Al2SnO4 (Ama2) by hybrid DFT (HSE06) => optical permittivity ε_opt 3.37, index of refraction 1.83, birefringence magnitude 0.089, sub-bandgap reflectance 0.087, α_el 10.4 Å³ per formula unit
SrCaRh2N2 (P-4m2) by DFT (r2SCAN) => resistivity–mean free path product along the worst axis 56.0 ×10⁻¹⁶ Ω m²
BaSrNiWO6 (F-43m), at 300 K by r²SCAN+U => third-order anharmonic force in classically sampled thermal configurations as a percent of the harmonic force 15, 100 × τ_4ph⁻¹/τ_total⁻¹ for heat-carrying modes 36, percentage of κ_lat carried by phonon coherences 18
SrAgAsO4 (Imma) by DFT (r2SCAN) => energy spacing of the two uppermost valence bands 0.52 eV
Mn2ZrS4 (P4122) by DFT (r2SCAN) => number of 3d electrons per manganese atom in filled states 5.3, barycentre of the filled part of the Mn 3d band referenced to the valence band edge E_v -2.91 eV, number of 4d electrons per zirconium atom in filled states 2.5, number of 3p electrons per sulfur atom in filled states 4.9, barycentre of the filled part of the S 3p band referenced to the valence band edge E_v -3.31 eV
Bi3InMo2O12 (C2/c), substitutional nitrogen impurity at the oxygen site (N_O), site 8f at 0.09 0.48 0.09 by r²SCAN with HSE06 band edges => number of unpaired electrons in the +2 charge state 1, number of unpaired electrons in the +1 charge state 0.00, number of unpaired electrons in the -1 charge state 0.00
AgCdAlTe3 (Cm) by r²SCAN+SOC (remark: The undoped crystal's own electrons and holes change the coefficient by 10 μV/K or more up to 10¹⁸ per cm³ at 900 K, and the second set's often at heavier doping and lower temperature too. Those values hang on the gap, and on giving electrons and holes the same relaxation time. r2SCAN usually makes a gap too narrow. HSE06 gives these bands a gap of 1.22 eV) => 600 K conductivity-to-relaxation-time ratio (undoped) 0.00074 ×10¹⁸ per Ω m s, 900 K conductivity-to-relaxation-time ratio (undoped) 0.024 ×10¹⁸ per Ω m s
Hf4MgN2Te (P-6m2) by SevenNet-0 (machine-learned potential) => bulk elastic modulus 125 GPa
amorphous Si70Ge20Sr10 oxide by r²SCAN+rVV10 (remark: a learned potential made the glass; this method failed its lab check; its conductivities tend to be low) => harmonic (Allen-Feldman) thermal conductivity at 600 K 0.877 W m-1 K-1
rhombohedral LaAlO3(11-20) (distorted by relaxation)/RuAl(110) junction by r²SCAN+rVV10 (remark: this method missed its lab check) => film electronic permittivity (out-of-plane) 4.41
C6H6AgClN4O4 (P-1), electron carriers by HSE06+SOC => Seebeck coefficient at 900 K and a carrier concentration of 1e+18 cm⁻³ -754 μV/K, Seebeck coefficient at 900 K and a carrier concentration of 1e+19 cm⁻³ -556 μV/K, Seebeck coefficient at 900 K and a carrier concentration of 1e+20 cm⁻³ -357 μV/K, Seebeck coefficient at 900 K and a carrier concentration of 1e+21 cm⁻³ -154 μV/K
1T'-tantalum ditelluride (C2/m) by r²SCAN+rVV10 => bulk elastic modulus 41 GPa
Ag3SiTe4 (I-42m) by r²SCAN+rVV10 => bulk elastic modulus 50 GPa
olivine-type NaYbGeO4 by DFT (r2SCAN) => energy separation between the spin-up and spin-down valence band maxima 0.40 eV, absolute difference between majority- and minority-spin CBM energies 2.93 eV
HfNiGe2 (Pmn21), +3% biaxial strain in the (100) plane, other dimensions held by DFT (PBEsol) => calculated energy band gap 0.00 eV
SrCuSeF (P4/nmm), substitutional bromine impurity at the selenium site (Br_Se) by r²SCAN with HSE06 band edges => emission bandwidth at 300 K for hole capture by a center of charge -1 0.41 eV